intermetallic CaRuIrGa2 (space group P4/nmm) by r2SCAN + SOC -> iridium orbital moment m_orb for S ∥ c 0.004 μB, Ir orbital moment for magnetization along the a axis 0.004 μB
sodium thulium sulfide NaTmS2 (space group R-3m), p-type transport by r2SCAN + SOC -> thermopower S with 1e+18 carriers/cm³ at 900 K 743 uV/K, thermopower S with 1e+19 carriers/cm³ at 900 K 545 uV/K, thermopower S with 1e+20 carriers/cm³ at 900 K 351 uV/K, thermopower S with 1e+21 carriers/cm³ at 900 K 177 uV/K